Simulation summary

Calculations on Zn$_4$MgTe$_5$ in #156 with hybrid DFT (HSE06) yield a net magnetisation of 0.00 μB per formula unit.
Calculations on LaTiNbO6 in Pna21 with r²SCANh yield a net magnetisation of 0.00 μB per formula unit.
With DFT (r2SCAN), we obtain for AlW$_2$ in #139 a net magnetisation of 0.00 μB per formula unit.
With r²SCAN+rVV10, we obtain for CaSr$_3$O$_4$ in #166 a net magnetisation of 0.00 μB per formula unit.
Calculations on ScLiK$_2$H$_6$ in #225 with HSE06+D3 yield a net magnetisation of 0.00 μB per formula unit.
With mBEEF, we obtain for schneiderhöhnite (Fe$_4$As$_5$O$_{13}$) (remark: not the ground state) a net magnetisation of 19.00 μB per formula unit.
With DFT (PBE), we obtain for Ga$_3$CrSr in #11 a net magnetisation of 0.00 μB per formula unit.
Calculations on MnPbSrBr$_6$ in #163 with r²SCAN+U+rVV10 yield a net magnetisation of 0.00 μB per formula unit.
Calculations on Ti$_4$Mg$_3$O$_8$ in #71 with r²SCAN+U yield a net magnetisation of 0.00 μB per formula unit.
With DFT (PBE), we obtain for AuNi$_6$Mg$_2$K$_4$ in #166 (remark: another spin order may be lower) a net magnetisation of 1.20 μB per formula unit.
With DFT (r2SCAN), we obtain for Fe$_2$Sr$_2$NaO$_6$ in #139 (remark: the magnetic order is undecided) a net magnetisation of 0.00 μB per formula unit.
Calculations on InYbLi$_2$ in #225 with DFT (r2SCAN) (remark: the magnetic order is undecided) yield a net magnetisation of 0.00 μB per formula unit.